First-principles data

r2SCAN meta-GGA predicts that CaIn4Sn in Cmcm has a volume of the conventional unit cell (Z = 4) of 632.2 Å³.

r²SCAN+U predicts that Ba2CuO3 in Immm has a unit-cell volume (Z = 2) of 204.6 Å³.